Simulation summary

When potassium uranium plutonium selenide (K₂U₂PuSe₆) (space group C2/m) is calculated with r2SCAN+rVV10, the formation energy per atom is -1.68 eV atom⁻¹.
We ran MACE-MPA-0 (machine-learned potential) on ordered Mg₀.₂₅Cd₀.₂₅Zn₀.₅Te (space group Amm2) and found that its formation energy per atom is -0.58 eV atom⁻¹.
We ran r2SCAN+D4 on Al(NH3)PO4 (space group P3) and found that its formation energy per atom is -1.86 eV atom⁻¹.
We ran r2SCAN meta-GGA on the Sr-La-Ru compound SrLa₂Ru (space group R3̄m) and found that its formation energy per atom is -0.16 eV atom⁻¹.
When magnesium yttrium arsenide (Mg₂YAs₂) (space group P3̄m1) is calculated with HSE06 hybrid DFT (remark: doubtful: it includes the strain energy of another functional's geometry), the formation energy per atom is -1.01 eV atom⁻¹.
We ran r2SCAN meta-GGA on Na₂PbSiSe₄ (space group I4̄2m) and found that its formation energy per atom is -0.89 eV atom⁻¹.
When the Zr-Ga compound Zr₅Ga (space group P6̄2m) is calculated with r2SCAN meta-GGA, the formation energy per atom is -0.15 eV atom⁻¹.
We ran r2SCAN meta-GGA on defect chalcopyrite manganese gallium selenide and found that its formation energy per atom is -0.79 eV atom⁻¹.
When Cs3TaO4 (space group Imm2) is calculated with LAK, the formation energy per atom is -2.51 eV atom⁻¹.
We ran LDA+SOC on BaCu2GaGe (space group I-4m2) (remark: doubtful: it includes the strain energy of another functional's geometry) and found that its formation energy per atom is -0.23 eV atom⁻¹.
We ran r2SCAN meta-GGA on the Sc-Cd-In compound Sc₂CdIn (space group Fm3̄m) and found that its formation energy per atom is -0.46 eV atom⁻¹.
When SnGe₄Pb₇ (space group P3m1) is calculated with GGA-PBEsol, the formation energy per atom is 0.19 eV atom⁻¹.
When AuNbSe4 (space group C2/m) is calculated with r2SCAN+rVV10, the formation energy per atom is -0.44 eV atom⁻¹.
When the Ag-Zn compound AgZn₈ (space group I4/mmm) is calculated with r2SCAN meta-GGA, the formation energy per atom is 0.02 eV atom⁻¹.
When the Mn-Ga compound Mn₇Ga (space group I4/mmm) is calculated with rMS-RPBEl (remark: doubtful: it includes the strain energy of another functional's geometry), the formation energy per atom is 0.13 eV atom⁻¹.
When Cs4SrCaMg2Bi4 (space group P1) is calculated with DFT-LDA (remark: doubtful: it includes the strain energy of another functional's geometry), the formation energy per atom is -0.72 eV atom⁻¹.
We ran r2SCAN+rVV10 on promethium actinium sulfide (PmAcS₃) (space group Pnma) and found that its formation energy per atom is -2.50 eV atom⁻¹.
We ran SCAN on ordered SnSe₀.₅Te₀.₅ (space group Pmm2) and found that its formation energy per atom is -0.28 eV atom⁻¹.
When europium bismuth iodide (Eu₄BiI₅) (space group C2/m) is calculated with r2SCAN+rVV10, the formation energy per atom is -1.68 eV atom⁻¹.
When wurtzite-derived Zn₂PN₃ is calculated with r2SCAN0, the formation energy per atom is -0.62 eV atom⁻¹.
We ran r2SCAN meta-GGA on strontium cerium fluoride (SrCeF₆) (space group Fm3̄m) and found that its formation energy per atom is -4.03 eV atom⁻¹.
When Co6Ir (space group Fm-3m) is calculated with r2SCAN meta-GGA, the formation energy per atom is 0.24 eV atom⁻¹.
When lanthanum uranium oxide (La₃U₂O₁₀) (space group P1) is calculated with r2SCAN+U, the formation energy per atom is -3.71 eV atom⁻¹.
We ran TPSS on Ba2Bi2O2TeS2 (space group C2/m) (remark: doubtful: it includes the strain energy of another functional's geometry) and found that its formation energy per atom is -1.53 eV atom⁻¹.